Computed values

According to r2SCAN, ordered VGe0.25Sn0.75 (space group Amm2) has a cell volume (16 atoms) of 310.2 Å³.